Within r²SCAN, Ti4Mo2C3P3 (C2/c) is found to have a convex hull distance ΔE_hull of 14 meV per atom, a crystal binding energy relative to isolated atoms of 6.18 eV per atom, a N(E_F) of 0.34 per eV per atom, an unrenormalised electronic heat capacity coefficient of 9.5 mJ/(mol K²) and a ρ_calc of 5.68 g cm⁻³.